Calculated properties

[r²SCAN+U] Mg2FeRuO6 [R3, no. 146], evaluated at temperature T = 300 K: 100 × F_cubic/F_harmonic at classical thermal displacements = 15, percent 4-phonon contribution to τ⁻¹ of heat-carrying phonons = 4, wave-like tunneling share of κ_L in percent = 2
[r²SCAN+rVV10] PbThI6 [P-31c], at 300 K: 100 × F_cubic/F_harmonic at classical thermal displacements = 25, percent 4-phonon contribution to τ⁻¹ of heat-carrying phonons = 20, wave-like tunneling share of κ_L in percent = 35
[r²SCAN+rVV10] ZrSnS3 [Pnma], at 300 K: 100 × F_cubic/F_harmonic at classical thermal displacements = 18, percent 4-phonon contribution to τ⁻¹ of heat-carrying phonons = 13, wave-like tunneling share of κ_L in percent = 8
[r²SCAN+rVV10] Ga4Sb3As [I-42m, no. 121], evaluated at temperature T = 300 K: 100 × F_cubic/F_harmonic at classical thermal displacements = 17, percent 4-phonon contribution to τ⁻¹ of heat-carrying phonons = 12, wave-like tunneling share of κ_L in percent = 1